DFT results

At the r²SCAN+rVV10 with HSE06 band edges level, cubic Na2Se(110) deposited on monoclinic TiS3(001) shows a valence offset (film less substrate) of 0.00418 eV and a conduction offset (film less substrate) of 1.86 eV.